First-principles data

Compound	Symmetry	Functional	Result
tetragonal SrIr8O20	P-421m, No. 113	r2SCAN	volume of the conventional unit cell (Z = 2) 722.1 Å³
monoclinic Hg2ZnTe2S	Cm, No. 8	r2SCAN	unit cell volume (12 atoms) 356.1 Å³; volume per atom 29.68 Å³